Simulation summary

We ran PBEsol on Fr2Na3I5 [C2/m, #12] and found that its polycrystalline transverse sound velocity is 1.137 km/s and its Debye temperature from elastic constants is 108.0 K.
When Ba2CuSi3 [Fmmm, #69] is calculated with r2SCAN, the G-modulus is 43.8 GPa, the tensile modulus is 105 GPa, the Poisson's ratio ν is 0.20, the density ρ is 4.63 g/cm³, the B is 58.4 GPa and the universal elastic anisotropy index is 0.18.
When B3N3H3F3 [R-3c, #167] is calculated with r2SCAN+rVV10, the stiffness matrix element C11 is 40.2 GPa, the stiffness matrix element C12 is 17.8 GPa, the stiffness matrix element C13 is 9.7 GPa, the stiffness matrix element C33 is 19.4 GPa, the stiffness matrix element C44 is 5.1 GPa and the stiffness matrix element C14 is -2.0 GPa.
We ran HSE06 on O vacancy in Ba3(BO3)As [P63/mmc] (remark: further charges may be stable) and found that its (+/2+) thermodynamic transition level above the valence band edge is 0.28 eV, its (+/2+) thermodynamic transition level below the conduction band edge is 2.02 eV, its (0/+) thermodynamic transition level above the valence band edge is 0.82 eV and its donor ionization energy (0/+) is 1.47 eV.